hexagonal Sb2Te
functional: DFT (LDA)
unit cell volume: 272.2 Å³
number of formula units Z: 3
volume per atom: 30.25 Å³

CaCd2P2 (P-3m1)
functional: DFT (LDA)
unit cell volume (Z = 1): 104.4 Å³